DFT results

r2SCAN meta-GGA predicts that La<sub>2</sub>MgBi<sub>2</sub> (space group P4/mbm) has a volume of the unit cell of 323.7 Å³ and a number of formula units Z of 2.
r2SCAN meta-GGA predicts that Sr3CaN2Cl2 (space group R-3m) has a volume of the unit cell (hexagonal axes) of 1052 Å³, a number of atoms in the cell of 48 and a volume per atom of 21.92 Å³.
HSE06 hybrid DFT predicts that KCuO (space group I4/mmm) has a volume of the unit cell of 481.9 Å³ and a number of formula units Z of 8.
HSE06 hybrid DFT predicts that Ti<sub>2</sub>MoAlC<sub>2</sub> (space group P6<sub>3</sub>mc) has a volume of the unit cell of 146.0 Å³ and a number of formula units Z of 2.
DFT (PBEsol) gives PbSO3 (space group P21/m) a volume of the unit cell of 144.5 Å³, a number of formula units Z of 2 and a volume per atom of 14.45 Å³.
DFT (PBEsol) gives Au<sub>2</sub>ZnSnSe<sub>4</sub> (space group I-42m) a volume of the unit cell (16 atoms) of 409.0 Å³.
r2SCAN meta-GGA gives Pd<sub>9</sub>Ag<sub>2</sub>Sn (space group P4/mmm) a volume of the unit cell (Z = 1) of 187.4 Å³.
revPBE+D3 gives Pb<sub>2</sub>VO<sub>2</sub>(SeO<sub>3</sub>)<sub>2</sub>Cl (space group P2<sub>1</sub>) (remark: D3 may have made this false) a volume of the unit cell of 449.1 Å³, a number of formula units Z of 2 and a volume per atom of 16.04 Å³.
r2SCAN+rVV10 gives Ac<sub>3</sub>Au<sub>11</sub> (space group Immm) a volume of the unit cell (28 atoms) of 631.4 Å³.
r2SCAN meta-GGA predicts that YScF<sub>6</sub> (space group Fm-3m) has a volume of the unit cell of 589.4 Å³, a number of atoms in the cell of 32 and a volume per atom of 18.42 Å³.
TM predicts that Sc<sub>3</sub>Hf<sub>2</sub>AlRh<sub>6</sub> (space group Immm) has a volume of the unit cell of 387.6 Å³ and a number of atoms in the cell of 24.
r2SCAN meta-GGA predicts that KNa<sub>2</sub>Hg<sub>3</sub>SbP (space group R3m) has a volume of the unit cell (hexagonal axes) of 733.5 Å³ and a number of formula units Z of 3.